When Ca2Pd2Cd in Immm is calculated with r2SCAN, the unit cell volume (Z = 2) is 226.4 Å³.
We ran r²SCAN+rVV10 on K3SbS4 in I-43m, no. 217 and found that its unit cell volume is 448.0 Å³ and its number of atoms in the cell is 16.
When Sr2MgRuSi2 in P4/nmm is calculated with r2SCAN, the unit cell volume is 286.6 Å³ and the number of atoms in the cell is 12.
When LiMnF4 in P2/c is calculated with r2SCAN, the unit cell volume is 127.8 Å³, the number of formula units Z is 2 and the volume per atom is 10.65 Å³.
When HgMg5Se2Te4 in P3m1, no. 156 is calculated with PET-OMat-S (machine-learned potential), the unit cell volume (12 atoms) is 390.1 Å³.
We ran r2SCAN on Ru3Ag2Cu2 in P-1, no. 2 and found that its unit cell volume is 99.23 Å³, its number of atoms in the cell is 7 and its volume per atom is 14.18 Å³.
We ran PET-OMAD-S+D3(BJ) (machine-learned potential) on Y5InN6 in C2/m, no. 12 and found that its unit cell volume is 328.6 Å³ and its number of formula units Z is 2.
When Ca2Pd in I4/mcm, no. 140 is calculated with PBEsol, the unit cell volume is 315.5 Å³ and the number of formula units Z is 4.
When chalcopyrite CuGaSe2 in I-42d is calculated with PET-OMat-S+D3(BJ) (machine-learned potential), the unit cell volume (16 atoms) is 347.4 Å³.
When SbAsTe3 in R3c, no. 161 is calculated with r²SCAN+rVV10, the unit cell volume (hexagonal axes) is 1098 Å³ and the number of atoms in the cell is 30.
We ran r²SCAN+U on AgCuO2 in P2/m, no. 10 and found that its unit cell volume (8 atoms) is 101.1 Å³.
We ran LDA on ZnSc2InN in P4/mmm, no. 123 and found that its unit cell volume is 78.78 Å³ and its number of formula units Z is 1.
We ran r2SCAN on FeSeS in P21/c, no. 14 and found that its unit cell volume (12 atoms) is 179.4 Å³.
We ran PET-OMAD-S (machine-learned potential) on Ti7MnGe4 in C2/m and found that its unit cell volume is 363.3 Å³, its number of formula units Z is 2 and its volume per atom is 15.14 Å³.
When BaGe in Cmcm, no. 63 is calculated with PBE, the unit cell volume is 268.2 Å³ and the number of atoms in the cell is 8.
When Mg6NPSb2 in Fm-3m, no. 225 is calculated with HSE06, the unit cell volume is 770.2 Å³ and the number of atoms in the cell is 40.